interface between Ba(110) and rock salt-structured TaC(110) by r²SCAN+rVV10 => work of separation 2.63 J/m², work of adhesion (at most twice the metal's surface energy) 0.80 J/m², contact angle 0 degrees, spacing 2.26 Å
orthorhombic TiFeSn (space group #62) by DFT (r2SCAN) => bulk modulus 103 GPa